First-principles data

We ran DFT (r2SCAN) on RaSnTeO6 in P312, No. 149 and found that its valence-band hole effective mass within the ab plane is 4.7 m_e and its mh* along c is 3.2 m_e. When KEuPS4 in Pnma is calculated with r2SCAN+rVV10, the hole eff. mass (b direction) is 19 m_e. We ran r2SCAN+rVV10 on In4Br7 in R-3m, No. 166 and found that its valence-band hole effective mass within the ab plane is 3.7 m_e and its mh* along c is 3.7 m_e. We ran r2SCAN+U+rVV10 on Cs2VCl4F2 in C2/m, No. 12 and found that its hole eff. mass (b direction) is 11 m_e, its hole eff. mass (9° from bc-plane normal) is 11 m_e and its m* of holes at 9° from the c-axis is 16 m_e. When ZnPaMo2O8 in I-4 is calculated with r2SCAN+U, the valence-band hole effective mass within the ab plane is 2.8 m_e and the mh* along c is 0.70 m_e. When ReAlGe in I4mm, No. 107 is calculated with DFT (r2SCAN), the valence-band hole effective mass within the ab plane is 0.24 m_e and the mh* along c is 41 m_e. When Cs2PtTeO6 in P-3m1, No. 164 is calculated with DFT (r2SCAN), the valence-band hole effective mass within the ab plane is 20 m_e and the mh* along c is 4.1 m_e. We ran DFT (r2SCAN) on CsTaV2O8 in P2_1/m, No. 11 and found that its hole eff. mass (b direction) is 7.3 m_e, its hole effective mass mh* at 11° to the [101] axis is 12 m_e and its hole effective mass mh* at 23° to the [10−1] axis is 29 m_e. We ran r2SCAN+rVV10 on C12H12Cl3N2Sb in P-1 and found that its hole effective mass mh* at 13° to the [110] axis is 2.7 m_e, its hole effective mass mh* at 15° to the [1−10] axis is 5.2 m_e and its hole effective mass at 7° from the c* axis is 17 m_e. We ran r2SCAN+U on La2NiCoO6 in R-3, No. 148 and found that its valence-band hole effective mass within the ab plane is 0.59 m_e and its mh* along c is 0.73 m_e. We ran r2SCAN+rVV10 on Na3AlBi2 in Ibam, No. 72 and found that its mh* along c is 0.32 m_e, its hole effective mass along the a axis is 0.47 m_e and its hole eff. mass (b direction) is 1.3 m_e. We ran DFT (r2SCAN) on Rb3Sn2(SO4)2Cl3 in C2/m, No. 12 and found that its hole eff. mass (b direction) is 0.41 m_e and its mh* along c is 2.9 m_e. When Rb2LiCaBr5 in Cmc21 is calculated with r2SCAN+rVV10, the hole effective mass along the a axis is 1.7 m_e and the mh* along c is 12 m_e. We ran r2SCAN+rVV10 on Ba11Ta6S26 in P1, No. 1 and found that its effective hole mass along a direction 26° from the a axis is 0.76 m_e and its hole effective mass mh* at 3° to the [110] axis is 1.1 m_e. When TlSbSeS in P-1, No. 2 is calculated with r2SCAN+rVV10, the effective hole mass along a direction 20 degrees from the crystallographic b axis is 0.33 m_e, the hole effective mass mh* at 21° to the [11−1] axis is 0.60 m_e and the hole effective mass mh* at 5° to the [101] axis is 1.0 m_e. We ran r2SCAN+U+rVV10 on Na5TiCl8 in Cmmm, No. 65 and found that its hole eff. mass (b direction) is 5.8 m_e and its hole effective mass along the a axis is 13 m_e. We ran r2SCAN+U on Zn2V3O8 in P-1, No. 2 and found that its hole eff. mass (36° from bc-plane normal) is 2.7 m_e, its hole effective mass at 15° from the c* axis is 3.4 m_e and its effective hole mass along a direction 37° from the a axis is 26 m_e. We ran r2SCAN+rVV10 on C11H18O4 in P2_1, No. 4 and found that its hole eff. mass (b direction) is 8.0 m_e, its effective hole mass along a direction 13° from the a axis is 12 m_e and its hole effective mass at 13° from the c* axis is 38 m_e. We ran r2SCAN+rVV10 on PrSm3S6 in P2_1/m, No. 11 and found that its hole effective mass mh* at 2° to the [10−1] axis is 0.36 m_e, its hole eff. mass (b direction) is 1.4 m_e and its hole effective mass mh* at 4° to the [101] axis is 1.9 m_e. We ran DFT (r2SCAN) on FrRb2PtO4 in Immm, No. 71 and found that its hole eff. mass (b direction) is 9.9 m_e and its hole effective mass along the a axis is 42 m_e. When NaBi(SO4)2 in P2_1/m, No. 11 is calculated with DFT (r2SCAN), the hole eff. mass (b direction) is 1.4 m_e, the effective hole mass along a direction 3° from the a axis is 5.4 m_e and the hole effective mass at 3° from the c* axis is 24 m_e. When Ca2MgMoN4 in Pmn2_1, No. 31 is calculated with DFT (r2SCAN), the hole eff. mass (b direction) is 1.6 m_e, the mh* along c is 2.2 m_e and the hole effective mass along the a axis is 11 m_e. We ran DFT (r2SCAN) on Np2ONS in P3m1, No. 156 and found that its valence-band hole effective mass within the ab plane is 36 m_e. We ran r2SCAN+rVV10 on La3AlTiSe7 in P63 and found that its valence-band hole effective mass within the ab plane is 19 m_e and its mh* along c is 0.67 m_e. When CdGe(PO4)2 in C2/m, No. 12 is calculated with DFT (r2SCAN), the hole eff. mass (b direction) is 1.2 m_e, the hole effective mass mh* at 18° to the [101] axis is 1.2 m_e and the hole effective mass mh* at 11° to the [10−1] axis is 6.2 m_e. When orthorhombic lead dichloride is calculated with r2SCAN+rVV10, the hole effective mass along the a axis is 0.66 m_e, the hole eff. mass (b direction) is 0.96 m_e and the mh* along c is 1.2 m_e. When K6CdO4 in P6_3mc, No. 186 is calculated with DFT (r2SCAN), the mh* along c is 17 m_e. When KHgPS4 in P2_1/m, No. 11 is calculated with r2SCAN+rVV10, the hole eff. mass (b direction) is 0.58 m_e, the effective hole mass along a direction 5° from the a axis is 5.3 m_e and the hole effective mass at 5° from the c* axis is 11 m_e. When Sr2Cu2SeSF2 in P4mm is calculated with DFT (r2SCAN), the valence-band hole effective mass within the ab plane is 0.78 m_e. We ran r2SCAN+rVV10 on Cs3Hg2Br5Cl2 in I4/mmm, No. 139 and found that its valence-band hole effective mass within the ab plane is 0.36 m_e. We ran r2SCAN+rVV10 on C16H20S2 in C222_1, No. 20 and found that its hole eff. mass (b direction) is 5.9 m_e, its hole effective mass along the a axis is 8.0 m_e and its mh* along c is 37 m_e. We ran DFT (r2SCAN) on RbNpV2O8 in C2/m, No. 12 and found that its hole eff. mass (b direction) is 20 m_e.